Computed values

Formula; Symmetry; Method; Bulk modulus B [GPa]
RbICl6; C2/c; r2SCAN+rVV10; 15
tetragonal ordered Cs₁.₅K₀.₅S; P-4m2; PET-OMAD-S (machine-learned potential); 18
9R-barium ruthenate; R-3m; r2SCAN meta-GGA; 120
Gd4Fe3CoSi4; I-42m; PET-OMat-S (machine-learned potential); 57